Crystal; Symmetry; Functional; Result
orthorhombic MoCr; Imma; DFT-r2SCAN; "unscreened Drude plasma frequency ħω_p 4.79 eV; minimum Drude plasma frequency over polarization directions 4.11 eV; lowest volume plasmon energy E_p 10.83 eV; opaque-surface solar absorptance α_sol 39 %; visible light transmittance of a 10 nm film 10 %; spectral width of the hyperbolic regime 0.00 eV"
tetragonal BaRuSn₄; I4/mcm; DFT-r2SCAN; "unscreened Drude plasma frequency ħω_p 1.71 eV; minimum Drude plasma frequency over polarization directions 1.56 eV; lowest volume plasmon energy E_p 12.47 eV; opaque-surface solar absorptance α_sol 54 %; visible light transmittance of a 10 nm film 38 %; spectral width of the hyperbolic regime 0.00 eV"
Pd5Pt; Cmmm; DFT-r2SCAN; "unscreened Drude plasma frequency ħω_p 6.57 eV; minimum Drude plasma frequency over polarization directions 6.47 eV; lowest volume plasmon energy E_p 7.65 eV; plasmonic quality factor −ε_1/ε_2 at 633 nm 0.99; opaque-surface solar absorptance α_sol 23 %; visible light transmittance of a 10 nm film 21 %"
Ba2Ag2Au; C2/m; DFT-r2SCAN; "unscreened Drude plasma frequency ħω_p 2.68 eV; minimum Drude plasma frequency over polarization directions 2.44 eV; lowest volume plasmon energy E_p 7.46 eV; plasmonic quality factor −ε_1/ε_2 at 633 nm 0.56; opaque-surface solar absorptance α_sol 45 %; visible light transmittance of a 10 nm film 44 %"